At the r2SCAN level, hollandite TiO2 in I4/m shows a total magnetic moment per formula unit of 0.00 μB.